Calculated properties

Crystal	Space group	Case	Method	Remark	Result
CuPdCo4	P-6	-	r²SCAN	-	bulk modulus B0 198 GPa
DyPrS3	Pnma	-	r²SCAN	4f levels left out	ΔE_hull 1 meV/atom; calculated density 5.77 g/cm^3
CsAuPo	Pmma	-	r²SCAN+rVV10	-	electron effective mass 0.38 m₀
HgZn2S3	I2_12_12_1	-	r²SCAN	doubtful	directionally averaged hole effective mass (harmonic mean) 0.409 m₀
Na2CuP2O7	C2/c	-	r²SCAN	-	shear modulus G 27.3 GPa; modulus of elasticity 68.9 GPa; lateral contraction ratio ν 0.26; calculated density 3.09 g/cm^3; bulk modulus B 46.6 GPa; universal anisotropy factor AU 1.0
Ni3Tb2Si5	Ibam	-	r²SCAN	-	absorption cross section per unit volume of a small sphere in water from 400 to 700 nm 14 μm²/μm³; absorption cross section per unit volume of a small sphere in water from 700 to 1350 nm 5.8 μm²/μm³
Sn3Nb2Ta4C3	C2/c	-	r²SCAN	-	D(EF) with spin-orbit interaction 0.36 per eV per atom
Sc4Se5S	C2/m	p-type transport	HSE06 + SOC	-	Seebeck coefficient S at T = 900 K and doping concentration 1e+18 cm⁻³ -75 μV/K; Seebeck coefficient S at T = 900 K and doping concentration 1e+19 cm⁻³ 94 μV/K; Seebeck coefficient S at T = 900 K and doping concentration 1e+20 cm⁻³ 238 μV/K; Seebeck coefficient S at T = 900 K and doping concentration 1e+21 cm⁻³ 97 μV/K